First-principles data

crystal & space group & system & method & result & experiment \\
\hline
perovskite YScO3 & - & Sc_i defect & DD-RSH-CAM & E(+3/+2) - E_VBM 5.20 eV; E_CBM - E(+3/+2) 2.53 eV; E(+2/+1) - E_VBM 5.86 eV; E_CBM - E(+2/+1) 1.87 eV; E(+1/0) - E_VBM 6.20 eV; E_CBM - E(+1/0) 1.53 eV & - \\
(112) YHf2Au7 surface & P4/mmm & - & r²SCAN & work function φ 4.00 eV & - \\
Pd4AuZn5 & P4/mmm & - & r²SCAN & rigidity modulus 46.1 GPa; Young's modulus of elasticity 126 GPa; ν 0.36; density ρ 11 g/cm³; bulk modulus under hydrostatic loading 154 GPa; universal anisotropic index 1.7 & - \\
Pd3Pt3Cu2 & Pmmm & - & r²SCAN & volume 14.3 Å^3/atom & - \\
brannerite-type ZnV2O6 & - & diffusion of interstitial Zn, ion charge: 2, path: the easiest & HSE06 on a learned potential's paths & migration energy 0.43 eV & - \\
KVP2S7 & C2 & - & HSE & ε_∞ 4.66; n 2.16; birefringence magnitude 0.451; sub-bandgap reflectance 0.135; high-frequency polarizability α_∞ 35.0 Å³ per formula unit & - \\
Ca4Ag2N & I41/amd & - & r²SCAN & unscreened plasma energy of the conduction electrons 3.17 eV; unscreened plasma energy (minimum over polarisation directions) 2.33 eV; lowest bulk plasmon energy 1.58 eV; energy width of the transparent range above the plasmon 0.00 eV; solar absorptance α_s (opaque) 47 %; T_lum (film thickness 10 nm) 36 % & - \\
8H-ZnS & - & - & HSE & ε_∞ 5.13; n 2.27; birefringence magnitude 0.006; sub-bandgap reflectance 0.150; high-frequency polarizability α_∞ 5.42 Å³ per formula unit & ZnS (cubic, F-43m): refractive index 2.36 (polycrystal, at 600 nm, CVD, hot isostatically pressed, multispectral grade); ZnS (phase not stated): electronic permittivity 5.13 (single crystal, square of refractive index extrapolated to long wavelength, prism refraction); ZnS (wurtzite, P63mc): size of the birefringence 0.004 (single crystal, at 1400 nm) \\
CaF2 (110) (Fm-3m)/Si (110) (Fd-3m) junction, coincidence cell 2 & - & - & r2SCAN+rVV10 & work of separation 0.898 J/m^2; shortest interatomic distance across the interface 1.79 Å; interface dipole barrier -3.40 eV & - \\
brownmillerite Sr2Fe2O5 & Ima2 & - & r2SCAN+U & rms atomic displacement of strontium per Cartesian direction at 0 K 0.040 Å; rms atomic displacement of iron per Cartesian direction at 0 K 0.041 Å; rms atomic displacement of oxygen per Cartesian direction at 0 K 0.059 Å & - \\
Fe9Co7 & Pm-3m & - & GGA-PBEsol & average transport spin polarization P (phonon scattering only) 93 %; highest spin polarisation of the phonon-limited conductivity along any direction 93 %; magnitude of the mean phonon-limited current spin polarization 93 %; ρ_el-ph (T = 300 K, lowest-resistivity direction) 2.39 μΩ cm & - \\
CuP2O6 & C2/c & - & r2SCAN+U & ⟨μ_spin(Cu)⟩ including induced moments 1 Bohr magnetons & - \\
La3Cu2Zn2Si4 & Immm & - & r²SCAN & elastic stiffness C11 184 GPa; elastic stiffness C12 44.5 GPa; elastic stiffness C13 58.2 GPa; elastic stiffness C22 142 GPa; elastic stiffness C23 62.7 GPa; elastic stiffness C33 166 GPa & - \\
Y5Pd4In & P4/mmm & - & r²SCAN & ΔE_f -0.83 eV atom⁻¹ & - \\
Y4Sc2Zn3C3 & C2/c & - & r²SCAN & volume 19.3 Å^3/atom & - \\
CdHgSeTe & Pm & - & r²SCAN & softest optical mode frequency at q = 0 (negative if unstable) 17.62 cm-1 & - \\